Compound, Space group, Case, Method, Remark, Result, measured
Co2AlSi2, #164, "Mg_{Co}, 1 in 12", DFT (LDA), -, density of states within about 0.4 eV of the Fermi level 0.278 states/eV per atom, -
manganese diboride (MnB2), #194, -, OFR2, -, density of states within about 0.4 eV of the Fermi level 0.492 states/eV per atom; spin polarisation near the Fermi level 37.38 %; largest spin moment on one atom 0.901 μB, "MnB2 (P6/mmm): ordered moment = 2.6 μB (for Mn, 77 K)"
PtAg3, #187, -, vdW-DF2, -, density of states within about 0.4 eV of the Fermi level 0.329 states/eV per atom, -
SnPt3Te8, #12, -, rev-vdW-DF2, -, density of states within about 0.4 eV of the Fermi level 0.398 states/eV per atom, -
Sm2Rh6BC, #225, -, DFT-r2SCAN, doubtful: the cell isn't fully relaxed, density of states within about 0.4 eV of the Fermi level 1.191 states/eV per atom; spin polarisation near the Fermi level 73.49 %; largest spin moment on one atom 5.319 μB, -
LaPd4Zn, Cmmm, -, DFT-r2SCAN, -, density of states within about 0.4 eV of the Fermi level 0.346 states/eV per atom, -
La2W4SiGe3C2, #107, -1.6% uniaxial strain along [110], rev-vdW-DF2, -, density of states within about 0.4 eV of the Fermi level 0.455 states/eV per atom, -
Zr6Ti4ZnAg, #139, -, DFT-PBEsol, -, density of states within about 0.4 eV of the Fermi level 1.139 states/eV per atom, -
NiCu2Zn3, #164, "Pt_{Cu} (site 3 of 3), 1 in 12", DFT-r2SCAN, -, density of states within about 0.4 eV of the Fermi level 0.345 states/eV per atom, -
MnAl12, Im-3, +1.5% uniaxial strain along [111], MS-PBEl, -, density of states within about 0.4 eV of the Fermi level 0.277 states/eV per atom, -
Ta2GaC MAX phase, #194, "Al_{Ta}, 1 in 16", DFT-PBEsol, -, density of states within about 0.4 eV of the Fermi level 0.341 states/eV per atom, -
A15 V3Pd, #223, "Ir_{V}, 1 in 24", BEEF-vdW, -, density of states within about 0.4 eV of the Fermi level 1.318 states/eV per atom, -